According to DFT-r2SCAN, Ba3HfF10 in Cmcm, no. 63 has a vibrational entropy (50 K) of 45 J/(mol K), a vibrational entropy (100 K) of 130 J/(mol K), a vibrational entropy (200 K) of 287 J/(mol K), a vibrational entropy (298 K) of 403 J/(mol K), a vibrational entropy (600 K) of 631 J/(mol K) and a vibrational entropy (1000 K) of 806 J/(mol K).